With PET-OMat-S+D3(BJ) (machine-learned potential), we obtain for C16H22O8 (space group P-1) a unit cell volume of 423.8 Å³ and a number of formula units Z of 1.
Calculations on BiSbO3 (space group P21) with DFT (r2SCAN) yield a unit-cell volume (Z = 4) of 352.8 Å³ and a volume per atom of 17.64 Å³.
With rigid-ion Morse (force field), we obtain for Ba2SnTiO6 (space group Fm-3m) a cell volume of 536.0 Å³ and a number of atoms in the cell of 40.
With r2SCAN+rVV10, we obtain for RbB18N18(N3) (space group Pm) a unit cell volume of 412.8 Å³ and a number of formula units Z of 1.
Calculations on antiperovskite Co4N with PW91 yield a unit-cell volume of 51.56 Å³ and a number of atoms in the cell of 5.
Calculations on MgZnAl4O8 (space group F-43m) with SevenNet-0 (machine-learned potential) yield a unit-cell volume (56 atoms) of 545.8 Å³.
With PET-OMat-S (machine-learned potential), we obtain for Co2Ga2Sn (space group P-3m1) a cell volume of 76.76 Å³, a number of atoms in the cell of 5 and a volume per atom of 15.35 Å³.
With DFT (PBEsol), we obtain for Hf2ZrTiIr8Zn4 (space group Imm2) a unit cell volume of 478.4 Å³ and a number of formula units Z of 2.
Calculations on Y2Zr2Te5 (space group P-3m1) with DFT (PBE) yield a unit cell volume of 270.4 Å³ and a number of formula units Z of 1.
With PBE+D3(BJ), we obtain for BiVC2 (space group R3m) a unit cell volume (hexagonal axes) of 197.7 Å³ and a number of formula units Z of 3.
Calculations on ScTi2O (space group P4/nmm) with DFT (r2SCAN) yield a volume of the unit cell (8 atoms) of 115.3 Å³.
With mBEEF, we obtain for Sr3CaO4 (space group Pm-3m) a unit cell volume of 134.0 Å³ and a number of formula units Z of 1.
Calculations on BiSeCl (space group R3m) with rev-vdW-DF2 yield a cell volume V (hexagonal axes, 9 atoms) of 271.5 Å³ and a volume per atom of 30.17 Å³.
Calculations on Li2MgGeO4 (space group C2/m) with SevenNet-l3i5 (machine-learned potential) yield a unit-cell volume (16 atoms) of 146.9 Å³ and a volume per atom of 9.179 Å³.
With DFT (r2SCAN), we obtain for SrNiUSe3 (space group Cmcm) a cell volume V of 581.8 Å³ and a number of atoms in the cell of 24.
Calculations on Sr2ZrSnO6 (space group P4/mmm) with rigid-ion Morse (force field) yield a unit cell volume (10 atoms) of 139.3 Å³.